DFT results

Crystal; Symmetry; Method; Remark; Energy of formation [eV/atom]; measured
B27 TiSi; -; r2SCAN; -; -0.80; formation enthalpy = -0.85 eV/atom (298 K)
Ba₂CuSi₂O₇; C2/c; r2SCAN+U; -; -2.89; -
Pd-Ga compound PdGa₈; I4/mmm; r2SCAN; -; 0.03; -
Cs₂GdYO₄ (cesium gadolinium yttrium oxide); P3̄m1; r2SCAN; -; -2.85; -
MoMnFeAl; P4mm; r2SCAN; -; -0.04; -
W-Ir-Ni compound WIr₃Ni₄; I4/mmm; MACE-MPA-0 (machine-learned potential); -; -0.02; -
Rb₂SrGeCl₆; P2₁/c; r2SCAN+rVV10; -; -2.07; -
KAg₂₃GdAl₇F₄₈; P1; r2SCAN; -; -2.33; -
NbNi₃Se₄ (niobium nickel selenide); P4̄3m; r2SCAN; -; -0.51; -
D0a Cu₃Ti; -; r2SCAN+SOC; doubtful: it includes the strain energy of another functional's geometry; -0.10; -
Ba-Y-In compound BaY₄In₅; P4/mmm; r2SCAN; -; -0.60; -
NdGa₂Sb (neodymium gallium antimonide); P4/mmm; PBEsol; -; -0.62; -